DFT results

compound	symmetry	theory	remark	result
film of CoAl(110) on GaAs(110)	-	r2SCAN+rVV10	this method failed a lab check: work of separation	work per unit area to separate the interface into two free surfaces 1.94 J/m2
TlAgBiBr5	C2/c	r2SCAN+rVV10	-	average Tl Bader charge 0.71 e; average Ag Bader charge 0.50 e; average Bi Bader charge 1.53 e; average Br Bader charge -0.55 e